First-principles data

PBEsol predicts that the (221) PaSi₃ surface [No. 221] has a surface energy γ of 1.62 J/m².
r²SCAN gives YCuSi [No. 187] a spectral reflectance R(λ) at 450 nm of 20 %, a spectral reflectance R(λ) at 550 nm of 52 %, a spectral reflectance R(λ) at 633 nm of 66 % and a spectral reflectance R(λ) at 650 nm of 67 %.
HSE06 + SOC gives CB electrons in BaBiAlS₄ [No. 11] a thermopower at room temperature for a doping level of 1e+18 cm⁻³ of -684 μV/K, a thermopower at room temperature for a doping level of 1e+19 cm⁻³ of -486 μV/K, a thermopower at room temperature for a doping level of 1e+20 cm⁻³ of -291 μV/K and a thermopower at room temperature for a doping level of 1e+21 cm⁻³ of -103 μV/K.
LAK gives Mn₂CoSn [No. 216] (pressurized to 20 GPa) a calculated band gap E_g of 0.00 eV.